{"formula": "Pb₂Ti₃O₈", "sg": "C2/m, #12", "xc": "r2SCAN+rVV10", "principal EFG component Vzz at the Pb site [×10²¹ V/m²]": -17.5, "EFG asymmetry (Pb)": 0.42}
{"formula": "CuZn₅", "sg": "Cm, #8", "xc": "r2SCAN", "principal EFG component Vzz at the Cu site [×10²¹ V/m²]": -1.29, "EFG asymmetry (Cu)": 0.04, "absolute value of eQV_zz/h at the copper nucleus [MHz]": 6.88, "maximum copper nuclear quadrupole resonance (NQR) frequency [MHz]": 3.44}
{"formula": "NiPdSi", "sg": "P-62m", "xc": "r2SCAN", "remark": "metallic, and in good metals electrons carry most of the heat", "electronic thermal conductivity from the Wiedemann–Franz law at 300 K [W/m-K]": 40, "B/G": 2.91, "longitudinal sound velocity [km s⁻¹]": 5.90, "vt [km s⁻¹]": 2.87, "Debye sound velocity vD [km s⁻¹]": 3.22, "Debye temperature [K]": 414, "glass limit of κ_lat [W/m-K]": 1.2}
{"formula": "NiIrO₄", "sg": "I4₁md, #109", "xc": "r2SCAN+U", "remark": "metallic, and in good metals electrons carry most of the heat", "B/G": 2.25, "longitudinal sound velocity [km s⁻¹]": 6.10, "vt [km s⁻¹]": 3.22, "Debye sound velocity vD [km s⁻¹]": 3.60, "Debye temperature [K]": 496, "glass limit of κ_lat [W/m-K]": 1.5}
{"formula": "CsSr(CO₃)₂", "sg": "C2/c, #15", "xc": "HSE06", "computed band gap in one spin channel [eV]": 7.36}
{"formula": "Sc2TaRu3", "sg": "P4/mmm", "xc": "r2SCAN", "DOS at EF [per eV per atom]": 0.26}
{"formula": "La₃Mg₂Ga", "sg": "Cmmm, #65", "xc": "r2SCAN", "imaginary part of the interband dielectric function at 3 eV": 10, "imaginary part of the interband dielectric function at 5 eV": 4.5}
{"formula": "β-Al₀.₇₅In₀.₅Ga₀.₇₅O₃/β-(InₓGa₁₋ₓ)₂O₃ (x = 0.125) heterojunction, strained to β-Ga₂O₃ (2̄01)", "xc": "a dielectric-dependent hybrid+SOC", "remark": "this method failed a lab check: barrier for holes", "valence band offset (first layer relative to the second layer) [eV]": 0.149}